Computed values

r2SCAN with HSE06's shift run on amorphous Ge7Se68S25 (remark: a learned potential made the glass; this method failed a lab check: Tauc gap, between like materials) finished: calculated Tauc gap = 1.678 eV
r2SCAN with HSE06's shift run on amorphous 89HfO2·11ZrO2 (remark: a learned potential made the glass) finished: calculated Tauc gap = 5.348 eV, refractive index at 633 nm = 2.106